With hybrid DFT (HSE06), we obtain for TaPd2Au (I4/mmm) a volume of the conventional unit cell of 125.8 Å³, a number of formula units Z of 2 and a volume per atom of 15.72 Å³.